La4Sb2AsTe (P2/m) by r²SCAN+rVV10 => optical dielectric constant (real part, 633 nm) 9.4, dielectric loss factor ε″ at 633 nm wavelength 7.7
BaPbI (R-3m), +3% uniaxial strain along [11-20] by rVV10 => lowest q = 0 optical phonon frequency ν_opt (minus sign if imaginary) 38.06 cm-1
NiFeTi2Sb2 (R3m, no. 160) by r2SCAN => rms vibrational amplitude of titanium along a single axis at T = 0 K 0.041 Å, rms vibrational amplitude of iron along a single axis at T = 0 K 0.037 Å, rms vibrational amplitude of nickel along a single axis at T = 0 K 0.039 Å, rms vibrational amplitude of antimony along a single axis at T = 0 K 0.032 Å
In3AgCa2 (Pmm2, no. 25) by r2SCAN => position of the reflectivity dip 490 nm, dip reflectivity R_dip 50 %
SnCaSr (Pnma, no. 62), hole transport by HSE06 + SOC => S (600 K, doping 1e+18 cm⁻³) 533 μV K⁻¹, S (600 K, doping 1e+19 cm⁻³) 353 μV K⁻¹, S (600 K, doping 1e+20 cm⁻³) 172 μV K⁻¹, S (600 K, doping 1e+21 cm⁻³) 53 μV K⁻¹
Re3Nb2Hf (P4/mmm, no. 123) by r2SCAN => N_5d(EF) of Hf in states/(eV·Hf atom) 0.21, N_4d(EF) of Nb in states/(eV·Nb atom) 0.21, N_5d(EF) of Re in states/(eV·Re atom) 0.86
Ca2Pd4Ge3Sb (P-4m2) by r2SCAN => ħω_p 4.77 eV, root mean square (RMS) electron velocity on the Fermi surface 6.46 ×10⁵ m/s, electrical resistivity times electron MFP 14.6 ×10⁻¹⁶ Ω m², min. plasma freq. 2.59 eV, largest intraband plasma frequency 5.54 eV, ρλ along the most favorable axis 10.8 ×10⁻¹⁶ Ω m²
Pd4Fe3 (I4/mmm, no. 139) by r2SCAN => net magnetization 1.55 μB per atom
K(110)/TaN(10−11) (ε-TaN type) stack by r²SCAN+rVV10 => work of interfacial separation per unit area 1.02 J/m2, work of adhesion (limited to the metal's work of cohesion) 0.26 J/m2, Young's contact angle 0 deg, interlayer distance at the interface 2.15 Å
RbYN4H8 (C2/c, no. 15) by r2SCAN => atomic volume 11.7 Å3/atom
MgBi2O4 (C2/m, no. 12), magnesium on the bismuth site, in the growth that favours it most by r²SCAN with HSE06 band edges => formation energy at the VBM for charge state +1 2.06 eV, formation energy at the VBM for charge state 0 2.14 eV, formation energy at the VBM for charge state -1 2.89 eV
SnTiCu (P63mc, no. 186) by r2SCAN => electrical resistivity at 300 K 45.3 μΩ·cm